Calculated properties

Li2UPuF8 in I-4
functional: r2SCAN+U
mean Bader basin volume (Li): 3.1 Å³
mean Bader basin volume (U): 18.5 Å³
mean Bader basin volume (Pu): 17.3 Å³
mean Bader basin volume (F): 14.9 Å³

MgHfCoPt in F-43m, no. 216
functional: r²SCAN
mean Bader basin volume (Mg): 5.2 Å³
mean Bader basin volume (Hf): 13.3 Å³
mean Bader basin volume (Co): 17.5 Å³
mean Bader basin volume (Pt): 27.8 Å³

Sr5Ag2In in I4/mcm, no. 140
functional: r²SCAN
mean Bader basin volume (Sr): 26.2 Å³
mean Bader basin volume (Ag): 44.5 Å³
mean Bader basin volume (In): 73.3 Å³

U6Fe16Si7C in Fm-3m, no. 225
functional: r²SCAN
mean Bader basin volume (U): 18.9 Å³
mean Bader basin volume (Fe): 12.0 Å³
mean Bader basin volume (Si): 14.9 Å³
mean Bader basin volume (C): 12.8 Å³

AgAl3 in Pmmn, no. 59
functional: r²SCAN
mean Bader basin volume (Ag): 19.7 Å³
mean Bader basin volume (Al): 15.0 Å³

Zr5Mn4Ir in P4/mmm
functional: r²SCAN
mean Bader basin volume (Zr): 16.9 Å³
mean Bader basin volume (Mn): 19.7 Å³
mean Bader basin volume (Ir): 22.9 Å³

Au2Al in Pnnm, no. 58
functional: r²SCAN
mean Bader basin volume (Au): 21.4 Å³
mean Bader basin volume (Al): 6.4 Å³

NaTbF4 in I41/amd, no. 141
functional: r²SCAN
mean Bader basin volume (Na): 7.9 Å³
mean Bader basin volume (Tb): 13.2 Å³
mean Bader basin volume (F): 14.4 Å³